Computed values

[RPBE] FePtNi₆ (No. 123): conventional cell volume = 96.17 Å³, number of formula units Z = 1
[DFT (PBEsol)] BaSrMn₂O₆ (No. 225) (remark: not the ground state): conventional cell volume = 451.0 Å³, number of atoms in the cell = 40